{"formula": "In2Sc2YN5", "sg": "Amm2", "xc": "DFT-PBEsol", "volume of the conventional unit cell (40 atoms) [Å³]": 498.0}
{"formula": "Pb4ZnSeTe4", "sg": "R3m", "xc": "SevenNet-l3i5 (machine-learned potential)", "conventional cell volume (hexagonal axes) [Å³]": 1235, "number of atoms in the cell": 30}
{"formula": "KCl2F", "sg": "R3m", "xc": "r²SCAN+rVV10", "unit cell volume (hexagonal axes) [Å³]": 327.5, "number of formula units Z": 3, "volume per atom [Å³]": 27.29}
{"formula": "potassium arsenide", "sg": "P63/mmc", "xc": "vdW-DF3-opt2", "unit cell volume [Å³]": 291.3, "number of formula units Z": 2}
{"formula": "ordered Hf0.75Ti0.25O2", "sg": "R-3m", "xc": "PET-OMat-S (machine-learned potential)", "cell volume V (hexagonal axes, 36 atoms) [Å³]": 378.9, "volume per atom [Å³]": 10.53}
{"formula": "Al2Cd2Se3Te2", "sg": "P-3m1", "xc": "PET-OMAD-S+D3(BJ) (machine-learned potential)", "unit cell volume [Å³]": 229.8, "number of atoms in the cell": 9, "volume per atom [Å³]": 25.53}
{"formula": "MoWOBr3Cl4", "sg": "P1", "xc": "r²SCAN+rVV10", "cell volume V (Z = 2) [Å³]": 579.8, "volume per atom [Å³]": 28.99}
{"formula": "Al4InP5", "sg": "R3m", "xc": "PBEsol+D3", "unit cell volume (hexagonal axes) [Å³]": 640.7, "number of formula units Z": 3}
{"formula": "DyRhZn", "sg": "Pnma", "xc": "DFT (r2SCAN)", "cell volume V [Å³]": 221.3, "number of atoms in the cell": 12, "volume per atom [Å³]": 18.44}
{"formula": "AlAu4", "sg": "Im-3m", "xc": "DFT (r2SCAN)", "unit cell volume [Å³]": 197.0, "number of formula units Z": 2}
{"formula": "ZnPt2Rh", "sg": "I-4m2", "xc": "DFT-PBEsol", "volume of the unit cell (Z = 2) [Å³]": 113.7}
{"formula": "W3Ag", "sg": "Cmmm", "xc": "DFT-PBEsol", "conventional cell volume (8 atoms) [Å³]": 127.2}